Computed values

crystal & space group & system & method & remark & result \\
\hline
K$_2$GaPuBr$_6$ & P2$_1$/c & - & r2SCAN+U & - & nearest-neighbour bond length d(Pu–Br) 2.87 Å; nearest-neighbour bond length d(Ga–Br) 3.09 Å; nearest-neighbour bond length d(K–Br) 3.30 Å \\
Fr$_2$TlLuF$_6$ & Fm$\bar{3}$m & - & r2SCAN meta-GGA & - & energy above the hull (EAH) 0.0 meV atom⁻¹; ρ$_{calc}$ 6.99 g/cc; energy of formation including the spin-orbit interaction -3.290 eV/atom \\
P4$_2$/mnm TiO$_2$(100)/Pnma GeSe(100) & - & - & r2SCAN+rVV10 & - & work of separation W$_{sep}$ 0.305 J m⁻²; closest atomic contact across the interface 2.80 Å; interfacial dipole 0.785 eV \\
melt-quenched amorphous In–Ga–Zn–O (14.3 at.% In, 14.3 at.% Ga, 14.3 at.% Zn and 57.1 at.% O) & - & Ca$_\text{Zn}$ & HSE06 hybrid DFT & this method failed its lab check; a learned potential made the glass; the carrier often lies away from the defect & site-to-site spread (1σ) of the (+1/0) transition level above the valence band maximum 0.25 eV \\